Within DFT (LDA), rhombohedral BeCu intermetallic (R$\bar{3}$m, no. 166) is found to have a volume of the unit cell (hexagonal axes) of 54.64 Å³, a number of formula units Z of 3 and a volume per atom of 9.107 Å³.